{"compound": "L12 TiNi3", "space_group": "Pm-3m", "method": "r2SCAN", "unit-cell volume [Å³]": 45.56, "number of formula units Z": 1}
{"compound": "TaWMoAs3 (tantalum tungsten molybdenum arsenide)", "space_group": "#6", "method": "LDA", "volume of the conventional unit cell [Å³]": 96.45, "number of formula units Z": 1}
{"compound": "AgFeF5", "space_group": "C2/c", "method": "r2SCAN+U", "unit cell volume [Å³]": 396.2, "number of atoms in the cell": 28, "volume per atom [Å³]": 14.15}
{"compound": "CaOF", "space_group": "#12", "method": "SevenNet-0 (machine-learned potential)", "cell volume [Å³]": 161.3, "number of formula units Z": 4}
{"compound": "MnGa2SbO8", "space_group": "Cmmm", "method": "r2SCAN+U", "unit-cell volume [Å³]": 246.0, "number of atoms in the cell": 24}
{"compound": "NdZnSbO", "space_group": "P4/nmm", "method": "HSE06", "unit cell volume [Å³]": 167.0, "number of formula units Z": 2, "volume per atom [Å³]": 20.88}
{"compound": "Tl3CaHgTa3O14", "space_group": "#166", "method": "r2SCAN+rVV10", "cell volume (hexagonal axes) [Å³]": 866.6, "number of atoms in the cell": 66, "volume per atom [Å³]": 13.13}
{"compound": "KTlZnF4", "space_group": "I4mm", "method": "r2SCAN", "unit-cell volume [Å³]": 224.1, "number of atoms in the cell": 14, "volume per atom [Å³]": 16.01}
{"compound": "LaCoN (lanthanum cobalt nitride)", "space_group": "#131", "method": "r2SCAN", "cell volume V (Z = 2) [Å³]": 99.78}
{"compound": "BiTaO4 (bismuth tantalum oxide)", "space_group": "#141", "method": "PBEsol", "unit cell volume (Z = 4) [Å³]": 375.0, "volume per atom [Å³]": 15.62}
{"compound": "Lu2BeZrO6 (lutetium beryllium zirconium oxide)", "space_group": "#36", "method": "HSE06", "volume of the unit cell [Å³]": 452.8, "number of atoms in the cell": 40}
{"compound": "Ca3Be2Si3", "space_group": "Cmcm", "method": "PBEsol", "unit cell volume [Å³]": 626.2, "number of atoms in the cell": 32}
{"compound": "intermetallic MgZrSc5Sn", "space_group": "#38", "method": "HSE06", "unit cell volume (16 atoms) [Å³]": 373.8, "volume per atom [Å³]": 23.36}
{"compound": "B2 PdAl", "space_group": "#221", "method": "vdW-DF3-opt2", "conventional cell volume (2 atoms) [Å³]": 28.61, "volume per atom [Å³]": 14.31}
{"compound": "Ag3Sn", "space_group": "Pm-3m", "method": "PBEsol", "unit-cell volume (4 atoms) [Å³]": 72.73}
{"compound": "Cs2Pb2Cl3Br3", "space_group": "#115", "method": "PW91", "unit cell volume (10 atoms) [Å³]": 410.2}
{"compound": "tetragonal SrZrO3", "method": "optB88-vdW", "cell volume V (Z = 4) [Å³]": 284.3, "volume per atom [Å³]": 14.22}
{"compound": "YLuIn2Al4", "space_group": "P4/mmm", "method": "HSE12s", "volume of the conventional unit cell (Z = 1) [Å³]": 164.6, "volume per atom [Å³]": 20.57}
{"compound": "HfZrTi2N4", "space_group": "Pmm2", "method": "PBEsol", "unit cell volume [Å³]": 83.79, "number of formula units Z": 1, "volume per atom [Å³]": 10.47}
{"compound": "intermetallic TaMnGa2", "space_group": "#65", "method": "PBEsol", "unit-cell volume [Å³]": 233.9, "number of formula units Z": 4}
{"compound": "LaLuAg2Pb2", "space_group": "P3m1", "method": "r2SCAN", "volume of the conventional unit cell [Å³]": 154.6, "number of atoms in the cell": 6}
{"compound": "CoPt3Se8", "space_group": "R-3m", "method": "r2SCAN+rVV10", "cell volume (hexagonal axes) [Å³]": 765.6, "number of formula units Z": 3, "volume per atom [Å³]": 21.27}
{"compound": "Cs2PbSnBr5Cl", "space_group": "#38", "method": "PBEsol", "unit cell volume (20 atoms) [Å³]": 773.3}
{"compound": "high-temperature monoclinic BiPO4", "method": "r2SCAN", "cell volume [Å³]": 163.0, "number of formula units Z": 2}